Crystal & Symmetry & Method & Result \\
\hline
lead mercury zinc telluride (PbHg$_2$ZnTe$_4$) & P3m1, no. 156 & PBEsol & unit cell volume 281.1 Å³; number of formula units Z 1 \\
Te24O49 & P1 & r2SCAN+rVV10 & unit cell volume 1110 Å³; number of formula units Z 1; volume per atom 15.20 Å³ \\
LuMn6Ge6 & P6/mmm & r²SCAN & unit cell volume (Z = 1) 187.1 Å³; volume per atom 14.39 Å³ \\
calcium indium fluoride (CaIn$_2$F$_8$) & C2/m, no. 12 & r²SCAN & unit cell volume (Z = 2) 319.0 Å³ \\
magnesium cadmium telluride (MgCd$_3$Te$_4$) & Cm, no. 8 & PET-MAD-S 1.6 (machine-learned potential) & unit cell volume 557.3 Å³; number of formula units Z 2; volume per atom 34.83 Å³ \\
Cd2MgZn3Te6 & P1 & SevenNet-0 (machine-learned potential) & unit cell volume (12 atoms) 389.5 Å³ \\
hafnium tantalum nitride (Hf$_2$TaN$_2$) & R3m, no. 160 & r²SCAN & unit cell volume (hexagonal axes, Z = 3) 198.2 Å³ \\
Y$_8$GaSb$_3$Te$_4$ & R$\bar{3}$m, no. 166 & MACE-MPA-0 (machine-learned potential) & unit cell volume (hexagonal axes) 1417 Å³; number of formula units Z 3 \\